Calculated properties

At the DFT-r2SCAN level, orthorhombic cobalt diphosphide (Pnnm, no. 58) shows a daylight through a 10 nm film of 30 %, a width of hyperbolic range of 0.38 eV and a mean interband ε2 from 800 to 2500 nm of 1.4. At the DFT-r2SCAN level, rhombohedral Y$_{2}$NS (R3m, no. 160) shows a daylight through a 10 nm film of 49 %, a width of hyperbolic range of 0.22 eV and a mean interband ε2 from 800 to 2500 nm of 2.3. According to r2SCAN+rVV10, SnBi3 (Pmm2) has a daylight through a 10 nm film of 15 %, a width of hyperbolic range of 0.00 eV and a mean interband ε2 from 800 to 2500 nm of 70. According to DFT-r2SCAN, orthorhombic Sr$_{3}$Ni$_{6}$Sb$_{4}$As$_{2}$ (Immm, no. 71) has a daylight through a 10 nm film of 42 %, a width of hyperbolic range of 0.00 eV and a mean interband ε2 from 800 to 2500 nm of 23. According to DFT-r2SCAN, CaPdGe (Pnma) has a daylight through a 10 nm film of 50 %, a width of hyperbolic range of 0.00 eV and a mean interband ε2 from 800 to 2500 nm of 31. According to r2SCAN+rVV10, tetragonal Mg$_{3}$InTe$_{4}$ (I-42m, no. 121) has a daylight through a 10 nm film of 71 %, a width of hyperbolic range of 0.47 eV and a mean interband ε2 from 800 to 2500 nm of 0.32. At the DFT-r2SCAN level, trigonal Sr$_{2}$ScS$_{3}$ (P-3m1, no. 164) shows a daylight through a 10 nm film of 94 %, a width of hyperbolic range of 0.54 eV and a mean interband ε2 from 800 to 2500 nm of 5.5. According to DFT-r2SCAN, tetragonal Ca$_{4}$Ag$_{2}$O (I4/mmm, no. 139) has a daylight through a 10 nm film of 57 %, a width of hyperbolic range of 0.00 eV and a mean interband ε2 from 800 to 2500 nm of 26. At the DFT-r2SCAN level, trigonal SrTaTeO$_{6}$ (P-31c, no. 163) shows a daylight through a 10 nm film of 78 %, a width of hyperbolic range of 0.41 eV and a mean interband ε2 from 800 to 2500 nm of 0.00. According to DFT-r2SCAN, tetragonal BaMgAu$_{2}$Al (I-4m2, no. 119) has a daylight through a 10 nm film of 33 %, a width of hyperbolic range of 0.00 eV and a mean interband ε2 from 800 to 2500 nm of 35. According to DFT-r2SCAN, orthorhombic Y$_{2}$BiTeO$_{8}$ (Cmmm, no. 65) has a daylight through a 10 nm film of 87 %, a width of hyperbolic range of 1.27 eV and a mean interband ε2 from 800 to 2500 nm of 0.10. According to r2SCAN+rVV10, monoclinic Ag$_{2}$Hg$_{2}$I$_{3}$ (C2/m, no. 12) has a daylight through a 10 nm film of 76 %, a width of hyperbolic range of 0.89 eV and a mean interband ε2 from 800 to 2500 nm of 1.5.